## titanium niobium nickel silicide (TiNb2NiSi4) in Pm
SevenNet-l3i5 (machine-learned potential) results
volume of the conventional unit cell (Z = 1): 118.4 Å³

## potassium sodium titanium fluoride (KNa2TiF6) in P1
r²SCAN+U results
volume of the conventional unit cell (10 atoms): 147.8 Å³

## U-Zr compound U2Zr in P6/mmm
LDA+SOC results
volume of the conventional unit cell (Z = 1): 58.43 Å³

## manganese gallium germanide (MnGaGe) in P4/nmm
DFT-r2SCAN results
volume of the conventional unit cell: 97.08 Å³
number of atoms in the cell: 6